{"formula": "BaMoTeO5F2", "sg": "P21/c", "xc": "HSE06", "calculated min. direct gap [eV]": 3.90, "calculated Eg (with SOC) [eV]": 3.89, "calculated lowest direct energy gap with spin–orbit effects [eV]": 3.89}